{"compound": "PdPtGe2", "space_group": "P21/m", "method": "DFT-r2SCAN", "imaginary part of the interband dielectric function at 3 eV": 15, "imaginary part of the interband dielectric function at 5 eV": 10}
{"compound": "Ca3Ni4Si4N3", "space_group": "I4/mmm", "method": "DFT-r2SCAN", "imaginary part of the interband dielectric function at 0.5 eV": 68, "imaginary part of the interband dielectric function at 0.75 eV": 30, "imaginary part of the interband dielectric function at 1 eV": 16, "imaginary part of the interband dielectric function at 1.25 eV": 15, "imaginary part of the interband dielectric function at 1.5 eV": 8.6, "imaginary part of the interband dielectric function at 2 eV": 6.8}
{"compound": "cubic Ga6Mg22Sr", "space_group": "Fm-3m, No. 225", "method": "DFT-r2SCAN", "imaginary part of the interband dielectric function at 0.5 eV": 92, "imaginary part of the interband dielectric function at 0.75 eV": 54, "imaginary part of the interband dielectric function at 1 eV": 55, "imaginary part of the interband dielectric function at 1.25 eV": 45, "imaginary part of the interband dielectric function at 1.5 eV": 35, "imaginary part of the interband dielectric function at 2 eV": 26}
{"compound": "tetragonal CaSe2Sn", "space_group": "P4/mmm, No. 123", "method": "r²SCAN+rVV10", "imaginary part of the interband dielectric function at 3 eV": 8.4, "imaginary part of the interband dielectric function at 5 eV": 7.7}
{"compound": "orthorhombic NiScTi", "space_group": "Pnma, No. 62", "method": "DFT-r2SCAN", "imaginary part of the interband dielectric function at 0.5 eV": 42, "imaginary part of the interband dielectric function at 0.75 eV": 31, "imaginary part of the interband dielectric function at 1 eV": 30, "imaginary part of the interband dielectric function at 1.25 eV": 31, "imaginary part of the interband dielectric function at 1.5 eV": 26, "imaginary part of the interband dielectric function at 2 eV": 17}
{"compound": "tetragonal Hf4PdZr", "space_group": "P4/mmm, No. 123", "method": "DFT-r2SCAN", "imaginary part of the interband dielectric function at 3 eV": 13, "imaginary part of the interband dielectric function at 5 eV": 8.4}
{"compound": "La2MgIn5", "space_group": "I4/mmm", "method": "DFT-r2SCAN", "imaginary part of the interband dielectric function at 3 eV": 7.0, "imaginary part of the interband dielectric function at 5 eV": 8.5}
{"compound": "trigonal Ag2CaCl9Rb3", "space_group": "P-3m1, No. 164", "method": "r²SCAN+rVV10", "imaginary part of the interband dielectric function at 0.5 eV": 19, "imaginary part of the interband dielectric function at 0.75 eV": 6.8, "imaginary part of the interband dielectric function at 1 eV": 8.1, "imaginary part of the interband dielectric function at 1.25 eV": 7.1, "imaginary part of the interband dielectric function at 1.5 eV": 2.2, "imaginary part of the interband dielectric function at 2 eV": 1.0}
{"compound": "cubic Au4BiSb3", "space_group": "Pm-3m, No. 221", "method": "DFT-r2SCAN", "imaginary part of the interband dielectric function at 0.5 eV": 59, "imaginary part of the interband dielectric function at 0.75 eV": 25, "imaginary part of the interband dielectric function at 1 eV": 22, "imaginary part of the interband dielectric function at 1.25 eV": 24, "imaginary part of the interband dielectric function at 1.5 eV": 22, "imaginary part of the interband dielectric function at 2 eV": 21}
{"compound": "tetragonal Ca2Ge3SnZn4", "space_group": "P-4m2, No. 115", "method": "DFT-r2SCAN", "imaginary part of the interband dielectric function at 3 eV": 25, "imaginary part of the interband dielectric function at 5 eV": 5.9}
{"compound": "tetragonal AlBe4Np2Si3", "space_group": "P-4m2, No. 115", "method": "DFT-r2SCAN", "imaginary part of the interband dielectric function at 3 eV": 17, "imaginary part of the interband dielectric function at 5 eV": 12}
{"compound": "orthorhombic AlAuTb", "space_group": "Pnma, No. 62", "method": "DFT-r2SCAN", "imaginary part of the interband dielectric function at 0.5 eV": 52, "imaginary part of the interband dielectric function at 0.75 eV": 35, "imaginary part of the interband dielectric function at 1 eV": 37, "imaginary part of the interband dielectric function at 1.25 eV": 30, "imaginary part of the interband dielectric function at 1.5 eV": 22, "imaginary part of the interband dielectric function at 2 eV": 16}
{"compound": "tetragonal AsCu2S4Zn", "space_group": "I-42m, No. 121", "method": "DFT-r2SCAN", "imaginary part of the interband dielectric function at 0.5 eV": 2.9, "imaginary part of the interband dielectric function at 0.75 eV": 5.2, "imaginary part of the interband dielectric function at 1 eV": 5.0, "imaginary part of the interband dielectric function at 1.25 eV": 3.3, "imaginary part of the interband dielectric function at 1.5 eV": 5.0, "imaginary part of the interband dielectric function at 2 eV": 5.7}
{"compound": "hexagonal Ni12P7Y2", "space_group": "P-6, No. 174", "method": "DFT-r2SCAN", "imaginary part of the interband dielectric function at 0.5 eV": 92, "imaginary part of the interband dielectric function at 0.75 eV": 47, "imaginary part of the interband dielectric function at 1 eV": 41, "imaginary part of the interband dielectric function at 1.25 eV": 29, "imaginary part of the interband dielectric function at 1.5 eV": 20, "imaginary part of the interband dielectric function at 2 eV": 14}
{"compound": "cubic CuHfRhSn", "space_group": "F-43m, No. 216", "method": "DFT-r2SCAN", "imaginary part of the interband dielectric function at 3 eV": 16, "imaginary part of the interband dielectric function at 5 eV": 16}
{"compound": "monoclinic ordered ScMg1.5Zn1.5", "space_group": "Pm, No. 6", "method": "DFT-r2SCAN", "imaginary part of the interband dielectric function at 3 eV": 12, "imaginary part of the interband dielectric function at 5 eV": 6.6}